DFT results

trigonal Mo2WTaN4 (P-3m1), at 6 GPa by PBEsol+DMFT → electronic specific heat coefficient 6.904 mJ/(mol K²)
CrSnO4 (I-4m2), (100) surface, 3.8 Å film by PBEsol+DMFT → electronic specific heat coefficient 93.54 mJ/(mol K²)
Ni3P2 (P-4m2) by PBEsol+DMFT → electronic specific heat coefficient 9.290 mJ/(mol K²)
trigonal V3HfS5Te3 (P3m1) by PBEsol+DMFT → electronic specific heat coefficient 65.21 mJ/(mol K²)